First-principles data

IrBr3 (space group C2/m) by r2SCAN+rVV10 → molar heat capacity at constant volume at 50 K 34.4 J/(mol K), molar heat capacity at constant volume at 100 K 68.0 J/(mol K), molar heat capacity at constant volume at 200 K 89.6 J/(mol K), molar heat capacity at constant volume at 298 K 94.8 J/(mol K), molar heat capacity at constant volume at 600 K 98.4 J/(mol K), molar heat capacity at constant volume at 1000 K 99.2 J/(mol K) [experimental value: heat capacity 105.5 J/(mol K) (298.15 K)]
ordered Zr0.5Ti0.5Cu (space group Fm-3m) by r²SCAN → E above hull 57 meV atom⁻¹, cohesive energy per atom 4.64 eV atom⁻¹, density of states at the Fermi level 0.51 per eV per atom, bare electronic specific heat coefficient γ 2.40 mJ/(mol K²), theoretical density 6.92 g/cc